* Cs2 F5 Fe1 K1 O1 [I4mm]: HSE06 sizes of the largest moments within atomic spheres (Fe) 3.13 μB, sizes of the largest moments within atomic spheres (O) 0.10 μB
* Ce1 Cl6 Mg1 Rb1 [P-31c]: HSE06 sizes of the largest moments within atomic spheres (Ce) 0.98 μB
* Cu2 O24 P6 Sn1 V3 [P1]: HSE06 sizes of the largest moments within atomic spheres (V) 1.44 μB, sizes of the largest moments within atomic spheres (Cu) 0.74 μB
* Cs2 F6 Li1 Ti1 [C2/m]: HSE06 sizes of the largest moments within atomic spheres (Ti) 0.71 μB
* Ge1 I8 Mn3 [R-3m]: HSE06 sizes of the largest moments within atomic spheres (Mn) 4.63 μB
* Cl2 I1 Ti1 [P-1]: HSE06 sizes of the largest moments within atomic spheres (Ti) 0.83 μB
* Nd2OsO5 [I4/m]: HSE06 (remark: 4f moments left out) sizes of the largest moments within atomic spheres (Os) 0.65 μB
* Ca1 Cd1 F8 U1 [I-4m2]: HSE06 sizes of the largest moments within atomic spheres (U) 1.72 μB
* K3ScOs2O9 [P-3m1]: HSE06 sizes of the largest moments within atomic spheres (Os) 0.64 μB
* Cd1 Co1 F6 [R-3]: HSE06 sizes of the largest moments within atomic spheres (Co) 0.93 μB
* Ca2 Cl3 O2 [C2/m]: HSE06 sizes of the largest moments within atomic spheres (O) 0.33 μB
* Ba1 Co1 Cs1 F6 [Imma]: HSE06 sizes of the largest moments within atomic spheres (Co) 3.19 μB, sizes of the largest moments within atomic spheres (F) 0.12 μB